Computed values

Crystal  Symmetry  Method  Bulk resistivity times mean free path along the axis where the product is largest [×10⁻¹⁶ Ω m²]
Al4Zr2C5  R-3m, rhombohedral  r²SCAN  118
Ga5Rh2Y  Immm, orthorhombic  r²SCAN  19.4